{"formula": "Sc6Ir2In", "sg": "Immm", "xc": "r²SCAN", "avg. Bader charge (Sc) [e]": 1.28, "avg. Bader charge (Ir) [e]": -2.75, "avg. Bader charge (In) [e]": -2.20}
{"formula": "tetragonal Ga8Co5", "sg": "P4/mmm, #123", "xc": "r²SCAN", "crystallographic density Dx [g/cm3]": 7.88, "decomposition energy ΔEd (compound minus competing phases) [meV atom⁻¹]": -2, "atomization energy per atom [eV atom⁻¹]": 3.77, "density of states at the Fermi energy [per eV per atom]": 0.39}
{"formula": "tetragonal CrCaC", "sg": "P4/nmm, #129", "xc": "r²SCAN+rVV10", "average volume of calcium atoms by Bader partitioning [Å³]": 20.1, "average volume of chromium atoms by Bader partitioning [Å³]": 9.5, "average volume of carbon atoms by Bader partitioning [Å³]": 18.8}
{"formula": "monoclinic HfCu2TeSe2", "sg": "C2/m, #12", "xc": "r²SCAN", "V/N [Å³/atom]": 21.9}
{"formula": "melt-quenched amorphous Sn0.39In0.24Ga0.21Zn0.16O1.62", "xc": "r²SCAN+rVV10", "remark": "a learned potential made the glass", "mass density ρm [g/cm3]": 6.28}
{"formula": "InRh5S8", "sg": "F-43m", "xc": "r²SCAN", "R(450 nm) [%]": 41, "R(550 nm) [%]": 39, "R(633 nm) [%]": 46, "R(650 nm) [%]": 46}
{"formula": "marcasite-type FeSe2", "case": "at 300 K", "xc": "r²SCAN", "Λ_median of heat-carrying phonons [nm]": 48, "median phonon group velocity (heat-carrying modes) [km s⁻¹]": 3.0, "median heat-carrier lifetime [ps]": 16}
{"formula": "cubic FeMnNbHf", "sg": "F-43m, #216", "xc": "PBEsol", "K0 [GPa]": 213}
{"formula": "monoclinic AlGe3N5", "sg": "C2/m, #12", "xc": "r²SCAN", "ΔEf [eV atom⁻¹]": -0.42}
{"formula": "Ti3SiC4", "sg": "P-6m2", "xc": "r²SCAN+rVV10", "density of states within about 0.2 eV of the Fermi energy [states/eV per atom]": 0.144}
{"formula": "orthorhombic GaTlCl4", "sg": "Pnma, #62", "xc": "r²SCAN + spin-orbit coupling", "VB spin splitting [meV]": 0.00, "valence-band spin-splitting strength αv [eV Å]": 0.00, "spin splitting ΔCB [meV]": 0.00, "linear spin-splitting coefficient of the conduction band [eV Å]": 0.00}
{"formula": "tetragonal CdCa4Ba", "sg": "P4/mmm, #123", "case": "+3% biaxial strain in the (001) plane, other dimensions held", "xc": "PET-OMAD-S (machine-learned potential)", "softest optical mode frequency at q = 0 (negative if unstable) [1/cm]": 36.08}
{"formula": "trigonal Bi2Rh4La3Sb2", "sg": "P-3m1, #164", "xc": "r²SCAN", "elastic shear modulus [GPa]": 13.9, "Young's modulus E [GPa]": 39.8, "Poisson's ratio": 0.43, "crystallographic density Dx [g/cm3]": 9.29, "bulk modulus of elasticity [GPa]": 88.0, "universal elastic anisotropy (AU)": 8.2}
{"formula": "tetragonal Ni4ScB4", "sg": "P42/nmc, #137", "xc": "r²SCAN", "bandwidth of hyperbolic dispersion [eV]": 0.00, "avg. Im ε_inter for λ from 800 to 2500 nm": 36}
{"formula": "NbVCl6", "sg": "P-31m", "xc": "r²SCAN+U+rVV10", "energy above hull (E_hull) [meV atom⁻¹]": 41, "crystallographic density Dx [g/cm3]": 3.02}
{"formula": "Cd(0001) bonded to baddeleyite-type ZrO2(111)", "xc": "r²SCAN+rVV10 with HSE06 band edges", "electron Schottky barrier [eV]": 1.12}
{"formula": "Zr5Ge3Te", "sg": "P21/c", "xc": "r²SCAN", "V/N [Å³/atom]": 20.3}
{"formula": "trigonal MoTlNaBr6", "sg": "P-31c, #163", "xc": "r²SCAN+U+rVV10", "energy above hull (E_hull) [meV atom⁻¹]": 26, "crystallographic density Dx [g/cm3]": 4.90, "formation energy per atom including spin-orbit coupling [eV atom⁻¹]": -0.994}
{"formula": "rhombohedral Pd3S2", "sg": "R32, #155", "xc": "r²SCAN", "smallest principal value of the plasma frequency tensor [eV]": 3.14, "maximum plasma frequency over all directions [eV]": 3.33, "square root of the Fermi-surface average of v_F² [10⁵ m/s]": 4.36, "ρλ product [10⁻¹⁶ Ω m²]": 22.2, "ρ0λ along the optimal transport axis [10⁻¹⁶ Ω m²]": 21.5, "(ρλ)_max (worst axis) [10⁻¹⁶ Ω m²]": 22.6}
{"formula": "monoclinic V2HfSnS8", "sg": "P2/m, #10", "case": "on the lattice of SnHfNb2S8", "xc": "HSE03", "largest atomic spin magnetic moment [Bohr magnetons]": 1.260}
{"formula": "B2 NiTi", "xc": "PET-OMat (a learned potential that was trained on PBE), at its own relaxed structure and not DFT's", "ΔEf [eV atom⁻¹]": -0.36, "experiment": "formation enthalpy -15.9 kcal/mol (CsCl type, 298 K)"}
{"formula": "tetragonal Ga7PdLa2", "sg": "P-4m2, #115", "xc": "r²SCAN", "shortest Ga–Ga bond length [Å]": 2.50, "nearest-neighbour Pd–Ga distance [Å]": 2.55, "nearest-neighbour La–Ga distance [Å]": 3.32}
{"formula": "rhombohedral Rh3NaRb2F12", "sg": "R-3m, #166", "xc": "r²SCAN", "energy above hull (E_hull) [meV atom⁻¹]": 31, "atomization energy per atom [eV atom⁻¹]": 3.89, "crystallographic density Dx [g/cm3]": 4.22}
{"formula": "hexagonal Ga3Ir2RhZr3", "sg": "P-62m, #189", "xc": "r²SCAN", "density of states at the Fermi level [per eV per atom]": 0.48}